Simulation summary

DFT-PBE predicts that SnAg2Au (P-6m2, no. 187) has a computed E_gap of 0.0 eV. r²SCAN+rVV10 predicts that TaRb2Br6 (Fm-3m, no. 225) has a calculated density of 4.80 g cm⁻³, a ΔE vs. competing phases of -17 meV atom⁻¹ and an atomisation energy per atom of 3.61 eV/atom.